Sn2ThO6 (space group C2/m, #12) by HSE => calculated least direct gap 4.60 eV, calculated band gap with spin-orbit coupling 4.39 eV